1. rhombohedral InGa₂AlP₄ (space group R3m): DFT-PBE volume of the unit cell (hexagonal axes, 24 atoms) 533.1 Å³, volume per atom 22.21 Å³
2. In (space group R-3m): DFT-r2SCAN volume of the unit cell (hexagonal axes) 1178 Å³, number of atoms in the cell 36